First-principles data

La2Fe2B2C [C2/m] | r2SCAN | net moment: 0.00 μB/formula unit